DFT results

According to r2SCAN, a randomly substituted solid solution of LiNbxTa1−xO3 (x = 0.5) (R3c) has a mixing energy of 1.3 meV/atom, an interaction parameter of 0.026 eV per shared site, a density of 6.04 g/cm³ and a volume above Vegard's law of 0.0 %. According to r2SCAN, a random alloy of NbCrAlC (P63/mmc) has a mixing energy of 65.6 meV/atom, an interaction parameter of 0.525 eV per shared site, a density of 5.79 g/cm³ and a volume above Vegard's law of 2.7 %.